{"formula": "PdGeSe3", "sg": "C2/m", "case": "at 600 K", "xc": "r²SCAN+rVV10", "median speed (heat carriers along the worst direction) [km/s]": 0.82, "median lifetime (heat carriers along the worst direction) [ps]": 13}
{"formula": "Ba2SrB6O12", "sg": "R-3c, rhombohedral", "case": "temp. 300 K", "xc": "r2SCAN meta-GGA", "median speed (heat carriers) [km/s]": 2.6}
{"formula": "MgIn2Te4", "sg": "R-3m, rhombohedral", "case": "temp. 300 K", "xc": "r²SCAN+rVV10", "median speed (heat carriers along the worst direction) [km/s]": 1.1, "median lifetime (heat carriers along the worst direction) [ps]": 72}
{"formula": "AlTe", "sg": "P63/mmc, hexagonal", "case": "temp. 300 K", "xc": "r²SCAN+rVV10", "median speed (heat carriers along the worst direction) [km/s]": 0.80, "median lifetime (heat carriers along the worst direction) [ps]": 65}
{"formula": "SiSeS", "sg": "Cmmm", "case": "at 600 K", "xc": "r²SCAN+rVV10", "median speed (heat carriers along the worst direction) [km/s]": 1.1, "median lifetime (heat carriers along the worst direction) [ps]": 3.9}
{"formula": "KIn(TeO3)2", "sg": "Pnma, orthorhombic", "case": "temp. 300 K", "xc": "r2SCAN meta-GGA", "median speed (heat carriers along the best direction) [km/s]": 1.7, "median lifetime (heat carriers along the best direction) [ps]": 5.6}
{"formula": "CuCoGaF6", "sg": "P-31c, trigonal", "case": "temp. 300 K", "xc": "r²SCAN+U", "median speed (heat carriers along the best direction) [km/s]": 1.6, "median lifetime (heat carriers along the best direction) [ps]": 1.6}
{"formula": "LiZn(CO3)(OH)", "sg": "Pmn21", "case": "at 300 K", "xc": "r2SCAN meta-GGA", "median speed (heat carriers) [km/s]": 2.7}
{"formula": "MgB2O4", "sg": "C2/c", "case": "at 300 K", "xc": "r2SCAN meta-GGA", "median speed (heat carriers along the best direction) [km/s]": 4.8, "median lifetime (heat carriers along the best direction) [ps]": 5.5}
{"formula": "Ag2CuF6", "sg": "P21/c, monoclinic", "case": "temp. 300 K", "xc": "r2SCAN meta-GGA", "median speed (heat carriers along the worst direction) [km/s]": 0.93, "median lifetime (heat carriers along the worst direction) [ps]": 2.3}
{"formula": "PbHfS3", "sg": "Pnma, orthorhombic", "case": "temp. 600 K", "xc": "r²SCAN+rVV10", "median speed (heat carriers along the worst direction) [km/s]": 1.0, "median lifetime (heat carriers along the worst direction) [ps]": 12}
{"formula": "LaPS", "sg": "Pnma", "case": "at 300 K", "xc": "r2SCAN meta-GGA", "median speed (heat carriers along the worst direction) [km/s]": 1.9, "median lifetime (heat carriers along the worst direction) [ps]": 19}
{"formula": "orthorhombic La2TiO5", "case": "temp. 300 K", "xc": "r2SCAN meta-GGA", "median speed (heat carriers along the best direction) [km/s]": 2.3, "median lifetime (heat carriers along the best direction) [ps]": 4.2}
{"formula": "AgZnAlF6", "sg": "P-31c, trigonal", "case": "temp. 300 K", "xc": "r2SCAN meta-GGA", "median speed (heat carriers along the best direction) [km/s]": 1.5, "median lifetime (heat carriers along the best direction) [ps]": 3.5}
{"formula": "LaMn3Ga4O12", "sg": "Im-3, cubic", "case": "temp. 600 K", "xc": "r²SCAN+U", "median speed (heat carriers) [km/s]": 3.8}
{"formula": "HfNI", "sg": "R-3m, rhombohedral", "case": "temp. 600 K", "xc": "r²SCAN+rVV10", "median speed (heat carriers along the best direction) [km/s]": 2.0, "median lifetime (heat carriers along the best direction) [ps]": 9.1}
{"formula": "GeTeSe", "sg": "P1, triclinic", "case": "temp. 600 K", "xc": "r²SCAN+rVV10", "median speed (heat carriers along the worst direction) [km/s]": 0.98, "median lifetime (heat carriers along the worst direction) [ps]": 10}
{"formula": "ZnSO4·H2O", "sg": "C2/c, monoclinic", "case": "temp. 300 K", "xc": "r2SCAN meta-GGA", "median speed (heat carriers) [km/s]": 2.6}
{"formula": "WMoTe2Se2", "sg": "P3m1, trigonal", "case": "temp. 300 K", "xc": "r²SCAN+rVV10", "median speed (heat carriers along the best direction) [km/s]": 2.1, "median lifetime (heat carriers along the best direction) [ps]": 40}
{"formula": "Ga2SeS2", "sg": "Imm2, orthorhombic", "case": "temp. 600 K", "xc": "r2SCAN meta-GGA", "median speed (heat carriers along the worst direction) [km/s]": 1.7, "median lifetime (heat carriers along the worst direction) [ps]": 21}
{"formula": "MnVSbO6", "sg": "Pbcn, orthorhombic", "case": "temp. 300 K", "xc": "r²SCAN+U", "median speed (heat carriers along the best direction) [km/s]": 3.1, "median lifetime (heat carriers along the best direction) [ps]": 10}
{"formula": "InSiSe3", "sg": "P-31m, trigonal", "case": "temp. 600 K", "xc": "r²SCAN+rVV10", "median speed (heat carriers along the worst direction) [km/s]": 1.5, "median lifetime (heat carriers along the worst direction) [ps]": 31}
{"formula": "La3WO6Cl3", "sg": "P63/m", "case": "at 300 K", "xc": "r2SCAN meta-GGA", "median speed (heat carriers along the best direction) [km/s]": 2.0, "median lifetime (heat carriers along the best direction) [ps]": 6.3}
{"formula": "Y3CrS6", "sg": "Pnnm", "case": "at 600 K", "xc": "r2SCAN meta-GGA", "median speed (heat carriers along the best direction) [km/s]": 2.2, "median lifetime (heat carriers along the best direction) [ps]": 2.2}